With r2SCAN meta-GGA, we obtain for TiTaP [Pnma] a ΔE$_{hull}$ of 1 meV/atom, an atomization energy per atom of 6.35 eV atom⁻¹, a total density of states (TDOS) at E$_F$ of 0.47 per eV per atom, an unenhanced Sommerfeld coefficient γ of 3.30 mJ/(mol K²), a theoretical density of 9.35 g/cc and a DFT+SOC formation energy of -1.006 eV atom⁻¹.
With r2SCAN meta-GGA, we obtain for Ca$_4$Au$_5$Si$_2$ [P2/m] a ΔE$_{hull}$ of 85 meV/atom, an atomization energy per atom of 3.86 eV atom⁻¹, a total density of states (TDOS) at E$_F$ of 0.38 per eV per atom, an unenhanced Sommerfeld coefficient γ of 9.9 mJ/(mol K²), a theoretical density of 8.13 g/cc and a DFT+SOC formation energy of -0.705 eV atom⁻¹.
Calculations on Lu$_5$Si$_3$C [P6$_3$/mcm] with r2SCAN meta-GGA yield a ΔE$_{hull}$ of 29 meV/atom, an atomization energy per atom of 5.53 eV atom⁻¹, a total density of states (TDOS) at E$_F$ of 0.59 per eV per atom, an unenhanced Sommerfeld coefficient γ of 12.51 mJ/(mol K²) and a theoretical density of 8.94 g/cc.
Calculations on Gd$_2$TeI$_2$ [R-3m] with r2SCAN+rVV10 yield a ΔE$_{hull}$ of 35 meV/atom, an atomization energy per atom of 4.33 eV atom⁻¹, a total density of states (TDOS) at E$_F$ of 0.32 per eV per atom, an unenhanced Sommerfeld coefficient γ of 3.80 mJ/(mol K²), a theoretical density of 6.65 g/cc and a DFT+SOC formation energy of -1.519 eV atom⁻¹.
Calculations on Ti2MnFe [P4/mmm] with r2SCAN meta-GGA yield a ΔE$_{hull}$ of 9 meV/atom, an atomization energy per atom of 4.48 eV atom⁻¹, a total density of states (TDOS) at E$_F$ of 0.82 per eV per atom, an unenhanced Sommerfeld coefficient γ of 7.76 mJ/(mol K²) and a theoretical density of 6.20 g/cc.
With r2SCAN meta-GGA, we obtain for EuPu$_2$H$_8$ [Immm] a ΔE$_{hull}$ of 1 meV/atom, an atomization energy per atom of 3.10 eV atom⁻¹, a total density of states (TDOS) at E$_F$ of 0.37 per eV per atom, an unenhanced Sommerfeld coefficient γ of 9.7 mJ/(mol K²), a theoretical density of 9.29 g/cc and a DFT+SOC formation energy of -0.612 eV atom⁻¹.
Calculations on Y$_3$Pd$_{12}$Sn [P4/mmm] with r2SCAN meta-GGA yield a ΔE$_{hull}$ of 4 meV/atom, an atomization energy per atom of 4.84 eV atom⁻¹, a total density of states (TDOS) at E$_F$ of 0.29 per eV per atom, an unenhanced Sommerfeld coefficient γ of 10.9 mJ/(mol K²), a theoretical density of 10.22 g/cc and a DFT+SOC formation energy of -0.778 eV atom⁻¹.
When Gd2Al (Pnma) is measured, the density is 7.116 g/cm³ (X-ray density). With r2SCAN meta-GGA, we obtain for Gd$_2$Al [Pnma] a ΔE$_{hull}$ of 40 meV/atom, an atomization energy per atom of 4.18 eV atom⁻¹, a total density of states (TDOS) at E$_F$ of 0.78 per eV per atom, an unenhanced Sommerfeld coefficient γ of 5.49 mJ/(mol K²) and a theoretical density of 6.99 g/cc.
With r2SCAN meta-GGA, we obtain for Nb$_4$VB$_6$ [Cmmm] a ΔE$_{hull}$ of 56 meV/atom, an atomization energy per atom of 6.94 eV atom⁻¹, a total density of states (TDOS) at E$_F$ of 0.32 per eV per atom, an unenhanced Sommerfeld coefficient γ of 8.5 mJ/(mol K²) and a theoretical density of 7.03 g/cc.
Calculations on K$_4$NaZn$_3$F$_{12}$ [Im-3m] with r2SCAN meta-GGA yield a ΔE$_{hull}$ of 0.0 meV/atom, an atomization energy per atom of 3.73 eV atom⁻¹, a total density of states (TDOS) at E$_F$ of 0.31 per eV per atom, an unenhanced Sommerfeld coefficient γ of 14.6 mJ/(mol K²) and a theoretical density of 3.69 g/cc.
With r2SCAN meta-GGA, we obtain for CeRhGa [Pnma] a ΔE$_{hull}$ of 25 meV/atom, an atomization energy per atom of 4.95 eV atom⁻¹, a total density of states (TDOS) at E$_F$ of 1.29 per eV per atom, an unenhanced Sommerfeld coefficient γ of 9.15 mJ/(mol K²) and a theoretical density of 8.71 g/cc.
With r2SCAN meta-GGA, we obtain for Mn$_5$Co$_6$Al [Cmmm] a ΔE$_{hull}$ of 50 meV/atom, an atomization energy per atom of 4.20 eV atom⁻¹, a total density of states (TDOS) at E$_F$ of 0.58 per eV per atom, an unenhanced Sommerfeld coefficient γ of 16.3 mJ/(mol K²) and a theoretical density of 7.95 g/cc.
With r2SCAN meta-GGA, we obtain for Na$_2$Sr$_2$Tl [I4/mmm] a ΔE$_{hull}$ of 19 meV/atom, an atomization energy per atom of 1.79 eV atom⁻¹, a total density of states (TDOS) at E$_F$ of 0.59 per eV per atom, an unenhanced Sommerfeld coefficient γ of 6.90 mJ/(mol K²), a theoretical density of 3.58 g/cc and a DFT+SOC formation energy of -0.243 eV atom⁻¹.
With r2SCAN+U, we obtain for Ba$_2$NiOsO$_6$ [P-3m1] a ΔE$_{hull}$ of 0.0 meV/atom, a total density of states (TDOS) at E$_F$ of 0.53 per eV per atom, an unenhanced Sommerfeld coefficient γ of 12.6 mJ/(mol K²), a theoretical density of 7.67 g/cc and a DFT+SOC formation energy of -2.154 eV atom⁻¹.
Calculations on TaPd$_9$In$_2$ [P4/mmm] with r2SCAN meta-GGA yield a ΔE$_{hull}$ of 0.0 meV/atom, an atomization energy per atom of 4.67 eV atom⁻¹, a total density of states (TDOS) at E$_F$ of 0.25 per eV per atom, an unenhanced Sommerfeld coefficient γ of 7.2 mJ/(mol K²), a theoretical density of 12.05 g/cc and a DFT+SOC formation energy of -0.529 eV atom⁻¹.
With r2SCAN meta-GGA, we obtain for TaTcRuSi [F-43m] a ΔE$_{hull}$ of 0.0 meV/atom, an atomization energy per atom of 6.95 eV atom⁻¹, a total density of states (TDOS) at E$_F$ of 0.05 per eV per atom, an unenhanced Sommerfeld coefficient γ of 0.44 mJ/(mol K²), a theoretical density of 11.92 g/cc and a DFT+SOC formation energy of -0.657 eV atom⁻¹.